DFT results

Calculations on Sr$_{2}$SbNbO$_{6}$ (Pmm2, #25) with PW91 yield a volume of the unit cell (10 atoms) of 169.5 Å³. With DFT-r2SCAN, we obtain for HgTe (P42/mnm) a volume of the unit cell (Z = 4) of 301.0 Å³ and a volume per atom of 37.62 Å³.